crystal  space group  functional  result
C18H22Cl4N10O3Re2  C2/m  r²SCAN+rVV10  mh* (∥ c) 17 mₑ; hole effective mass along b 43 mₑ
Ba2Rh3O8  C2/m  r2SCAN  hole eff. mass (10° from c) 3.6 mₑ; hole effective mass along b 4.3 mₑ; hole effective mass at 10° from the normal to the bc plane 9.3 mₑ
Rb4AgI2Br  #10  r²SCAN+rVV10  hole effective mass along b 0.89 mₑ; mh* (5° from a) 11 mₑ
AgBSe2  P-1  r²SCAN+rVV10  hole effective mass at 10° from [10−1] 0.40 mₑ; hole effective mass at 20° from [111] 2.6 mₑ; hole effective mass at 22° from [1−11] 4.4 mₑ
EuScGe2O7  #5  r2SCAN  hole effective mass along b 4.2 mₑ; hole effective mass at 12° from the normal to the bc plane 7.6 mₑ; hole eff. mass (12° from c) 18 mₑ
rubidium chromium neptunium sulfide (Rb2Cr2NpS6)  #12  r2SCAN  hole effective mass along b 4.9 mₑ; hole eff. mass (a direction) 8.1 mₑ
lithium thallium oxide (LiTlO2)  #141  r2SCAN  mh* (ab plane) 0.57 mₑ
lithium cobalt oxide (Li2Co3O6)  #9  r²SCAN+U  mh* (15° from a) 5.4 mₑ; m* of holes at 15° from the normal to (001) 14 mₑ; hole effective mass along b 16 mₑ
ordered NaIn0.5Ga0.5Te2  #82  r²SCAN+rVV10  mh* (ab plane) 0.88 mₑ; mh* (∥ c) 0.34 mₑ
BiAl2SbO8  #65  r2SCAN  hole eff. mass (a direction) 1.1 mₑ; hole effective mass along b 1.6 mₑ; mh* (∥ c) 1.9 mₑ
Ba2Mg2Bi3  C2/m  r²SCAN+rVV10  hole effective mass along b 0.19 mₑ; m* of holes at 5° from the normal to (001) 0.67 mₑ; mh* (5° from a) 3.4 mₑ
LaCeO2S  #156  r2SCAN  mh* (ab plane) 34 mₑ
sodium magnesium bromide (Na2MgBr4)  #65  r²SCAN+rVV10  mh* (∥ c) 0.81 mₑ; hole effective mass along b 6.1 mₑ; hole eff. mass (a direction) 12 mₑ
cesium thallium vanadium chloride (CsTl2VCl6)  #148  r²SCAN+U+rVV10  mh* (ab plane) 4.4 mₑ; mh* (∥ c) 18 mₑ
niobium nitride (NbN)  #109  r2SCAN  mh* (ab plane) 0.71 mₑ; mh* (∥ c) 2.3 mₑ
C12H13ClO  Cc  r²SCAN+rVV10  m* of holes at 10° from the normal to (001) 4.2 mₑ; mh* (10° from a) 7.0 mₑ; hole effective mass along b 42 mₑ